[r²SCAN+rVV10] PbSbTeSeI (No. 166): volume of the conventional unit cell (hexagonal axes, 30 atoms) = 1005 Å³
[r²SCAN+rVV10] Sn4Cu5Sb2 (No. 164): volume of the conventional unit cell (11 atoms) = 213.9 Å³
[PBEsol] Cu21IrAg2 (No. 10): volume of the conventional unit cell = 286.2 Å³, number of formula units Z = 1
[r2SCAN] ordered Hf0.75Zr0.25O2 (No. 1): volume of the conventional unit cell (12 atoms) = 134.3 Å³, volume per atom = 11.19 Å³
[PET-OMAD-S (machine-learned potential)] NbTaN2 (P-6m2): volume of the conventional unit cell = 125.3 Å³, number of formula units Z = 3
[PBEsol] Ru4NbTaTi2 (No. 123): volume of the conventional unit cell (8 atoms) = 118.6 Å³, volume per atom = 14.83 Å³
[RPBE] chalcopyrite InCuSe2: volume of the conventional unit cell = 423.0 Å³, number of atoms in the cell = 16
[r²SCAN+U] Ba4MnTiO8 (Cmmm): volume of the conventional unit cell (28 atoms) = 418.6 Å³